Computed values

[r²SCAN with HSE06 band edges] Ca3OSi in No. 74, point defect H_i (remark: further charges may be stable): (+/-) charge transition level above the VBM = 0.56 eV, (+/-) charge transition level below the CBM = 0.03 eV
[r²SCAN+U] CuF5Y in No. 15: V/N = 14.4 A^3/atom